Compound & Space group & Theory & Calculated band gap Eg [eV] \\
\hline
AlSiCN & P3m1 & DD-RSH-CAM & 4.97 \\